Calculated properties

PET-OMAD-S (machine-learned potential) run on MoWO6 in P4mm finished: unit-cell volume = 111.5 Å³, number of formula units Z = 1, volume per atom = 13.94 Å³
DFT-PBEsol run on Ca₉TeSe₂C₉ in P-62m, No. 189 finished: cell volume V = 399.4 Å³, number of formula units Z = 1